compound & space group & method & result \\
\hline
Pt2As & C2/m & DFT-r2SCAN & distance to the convex hull 86 meV atom⁻¹; cohesive energy (E_coh) 4.97 eV/atom; Fermi-level density of states 0.45 per eV per atom; unrenormalised electronic heat capacity coefficient 3.15 mJ/(mol K²); density ρ 15.58 g/cm³; formation energy per atom including spin-orbit coupling -0.188 eV/atom \\
Nb9WO25 & C2 & r²SCAN+U & distance to the convex hull 0.0 meV atom⁻¹; Fermi-level density of states 0.14 per eV per atom; unrenormalised electronic heat capacity coefficient 11.9 mJ/(mol K²); density ρ 4.88 g/cm³; DOS at the Fermi level (SOC included) 0.15 per eV per atom \\
LiAg3Ru2O6 & C2/m & DFT-r2SCAN & vib. entropy (50 K) 25 J/(mol K); vib. entropy (100 K) 79 J/(mol K); vib. entropy (200 K) 184 J/(mol K); vib. entropy (298 K) 270 J/(mol K); vib. entropy (600 K) 454 J/(mol K); vib. entropy (1000 K) 601 J/(mol K) \\
TiVIr2 & P4/mmm & DFT-r2SCAN & distance to the convex hull 51 meV atom⁻¹; cohesive energy (E_coh) 6.64 eV/atom; Fermi-level density of states 0.70 per eV per atom; unrenormalised electronic heat capacity coefficient 6.64 mJ/(mol K²); density ρ 13.95 g/cm³; formation energy per atom including spin-orbit coupling -0.739 eV/atom \\